DFT results

| Compound | Space group | Case | Functional | Remark | Result |
|---|---|---|---|---|---|
| intermetallic TaRuRh2 | P4/mmm, No. 123 | - | TM | - | density of states within about 0.4 eV of the Fermi level 0.760 states/eV per atom |
| Pm-3m ScPt3(111) on P-3m1 Sb2Te(0001) | - | - | r2SCAN+rVV10 | - | work of separation 1.77 J/m²; shortest distance across 2.54 Å; contact potential 0.52 eV |
| BaLuHO2 | P3221, No. 154 | - | DFT (r2SCAN) | - | formation energy -2.7 eV/atom |
| intermetallic CoPdAg2In | P3m1, No. 156 | - | DFT-PBEsol | without LO-TO splitting | highest zone-center phonon frequency 216 cm-1 |
| glassy Hf0.48Y0.33Si0.19O1.835 | - | - | r2SCAN+rVV10 | a learned potential made the glass; this method failed its lab check; its conductivities tend to be low | Allen-Feldman thermal conductivity (600 K) 0.882 W/(m K) |
| Sr8As5Cl | I-4, No. 82 | - | r2SCAN+rVV10 | - | field gradient Vzz (Cl) 0.05 ×10²¹ V/m²; field gradient's asymmetry (Cl) 0.00; quadrupole coupling size (Cl) 0.099 MHz; highest NQR line (Cl) 0.049 MHz |
| SnMn3STe3 | P3m1 | - | WC | - | theoretical band gap 0.0 eV |
| La3Pd8Zn | R3m | - | DFT (r2SCAN) | - | formation energy -0.8 eV/atom |
| KLiCeS3 | P21/m | - | r2SCAN+rVV10 | - | shear modulus 17.7 GPa; Young's modulus 44.3 GPa; Poisson ratio 0.25; density 3.07 g/cm³; hydrostatic bulk modulus 27.6 GPa; universal anisotropy index 1.2 |
| intermetallic MgPt2Al | P4/mmm, No. 123 | - | PET-OMAD-S (machine-learned potential) | - | elastic constant C44 77.39 GPa; Poisson's ratio (Hill average) 0.311; longitudinal speed of sound in a polycrystal 4.348 km/s; transverse speed of sound in a polycrystal 2.278 km/s; elastic Debye temperature 308.6 K |
| PtAlTaO6 | P42nm | - | DFT (r2SCAN) | - | electron Frohlich coupling 1.17; electron polaron binding 89 meV; electron polaron mass 0.71 m_e; hole Frohlich coupling 3.15; hole polaron binding 247 meV |
| CuBe2GaSe4 (copper beryllium gallium selenide) | I-42m, No. 121 | - | DFT (r2SCAN) | - | shear modulus 42.3 GPa; Young's modulus 107 GPa; Poisson ratio 0.26; density 5.00 g/cm³; hydrostatic bulk modulus 75.4 GPa; universal anisotropy index 0.51 |
| AgCdAlTe3 (silver cadmium aluminum telluride) | Cm, No. 8 | - | r2SCANh | - | volume 32 Å³/atom |
| In2(N2H6)F8·2H2O | P-1, No. 2 | - | r2SCAN+rVV10 | - | isochoric specific heat at 298 K 0.719 J/(g K) |
| Sc4C2Bi | R-3m, No. 166 | - | DFT (r2SCAN) | - | colour CIELAB (L*) 72; colour CIELAB (a*) 1; colour CIELAB (b*) 8; colour CIELAB (C*) 8 |
| intermetallic SrLa2Cu2 | P4/mbm, No. 127 | - | DFT (r2SCAN) | - | width of hyperbolic range 0.00 eV; mean interband ε2 from 800 to 2500 nm 39 |
| intermetallic WRh3 | Pm-3m, No. 221 | - | DFT (LDA) | - | lowest optical phonon at the zone centre (negative if imaginary) 105.9 cm⁻¹ |
| Ba2SrLaS4 (barium strontium lanthanum sulfide) | P2/m, No. 10 | - | r2SCAN+rVV10 | - | interband ε2 (3 eV) 0.08; interband ε2 (5 eV) 4.7 |
| TiAl2Ge | I4/mmm | (114) surface | DFT (LDA) | - | surface energy 1.5 J/m2 |
| intermetallic Ti2Ta3Rh | C2/m, No. 12 | - | DFT (r2SCAN) | - | absorption of a small sphere in water (400 to 700 nm) 14 μm²/μm³; absorption of a small sphere in water (700 to 1350 nm) 3.7 μm²/μm³ |
| Pb2Sc5Zr2N6 (lead scandium zirconium nitride) | P63/mmc, No. 194 | - | r2SCAN+rVV10 | - | volume 14 Å³/atom |
| barium azide | P21/m, No. 11 | Sr_Ba center, 1 of 4 replaced | hybrid DFT (HSE06) | doubtful: it includes the strain energy of another functional's geometry | substitution energy 0.3 eV |
| intermetallic OsIn3 | P42/mnm, No. 136 | - | DFT-PBEsol | - | onset of strong absorption (10 per μm) 0.978 eV; reflectance at 589 nm 45.64 %; refractive index at 589 nm 4.603; extinction coefficient at 589 nm 1.575; refractive index at 193 nm 0.909; extinction coefficient at 193 nm 2.519 |
| CsGdZnO3 | Cmcm | - | hybrid DFT (HSE06) | - | theoretical least direct gap 4.52 eV; theoretical band gap with spin-orbit coupling 4.36 eV |
| InGaBi2S2 (indium gallium bismuth sulfide) | Cm, No. 8 | +3.38% [001]/[010] shear strain | HSEsol+SOC | - | theoretical band gap 0.4 eV |
| glassy Si0.8Zn0.2O1.8 | - | - | r2SCAN with HSE06's shift | a learned potential made the glass | theoretical Tauc gap 5.215 eV; refractive index at 633 nm 1.511 |
| Ba3Sc(CO3)F7 | Cmcm, No. 63 | Vac_F center, 16h position, fractional coordinates 0.12, 0.24, 0.5 | r2SCAN with HSE06 band edges | - | transition level above valence band (+1/0) 5.77 eV; transition level below conduction band (+1/0) 1.38 eV; transition level above valence band (0/-1) 6.52 eV; transition level below conduction band (0/-1) 0.63 eV |
| BiCuSe2 (bismuth copper selenide) | R-3m, No. 166 | - | r2SCANh | - | net magnetic moment 0.0 μB/atom |
| Rb2RuBr6 (rubidium ruthenium bromide) | Fm-3m, No. 225 | - | r2SCAN+rVV10 | - | site moments (Ru) 1.42 μB; site moments (Br) 0.04 μB |
| intermetallic MgYZn2Al | I-4m2, No. 119 | - | DFT (r2SCAN) | without LO-TO splitting | highest zone-center phonon frequency 302 cm-1 |
| ordered Cd0.5Zn0.5Te | Pmm2, No. 25 | under biaxial strain of +2% in the (001) plane, other dimensions fixed | PET-OMat-S (machine-learned potential) | - | lowest optical phonon at the zone centre (negative if imaginary) 29.67 cm⁻¹ |
| Ta3SeI3Br4 | P3m1 | - | r2SCAN+rVV10 | - | field gradient Vzz (Ta) -15.8 ×10²¹ V/m²; field gradient's asymmetry (Ta) 0.10; quadrupole coupling size (Ta) 1213 MHz; highest NQR line (Ta) 260 MHz; field gradient Vzz (Se) -0.67 ×10²¹ V/m²; field gradient's asymmetry (Se) 0.00 |